Compound & Symmetry & Theory & Result \\
\hline
V4GaPb & P4/mmm & r2SCAN meta-GGA & density 8.766 g/cm³; mean distance to the nearest neighbour 2.615 Å; lattice constant a 3.220 Å; lattice constant c 8.782 Å; mean distance from the Pb site to its 10 nearest neighbours 2.891 Å \\
Ti5WMn4 & P4/mmm & r2SCAN meta-GGA & density 7.06 g/cm³ \\
CsTcF6 & R-3m & r2SCAN meta-GGA & density 3.955 g/cm³; mean distance to the nearest neighbour 2.027 Å; lattice constant a 7.948 Å; lattice constant c 7.938 Å; mean distance from the Tc site to its 6 nearest neighbours 1.877 Å \\
LaMgZnNbN4 & P3_1 & r2SCAN meta-GGA & density 5.51 g/cm³; energy above competing phases 30 meV/atom; cohesive energy 5.18 eV/atom \\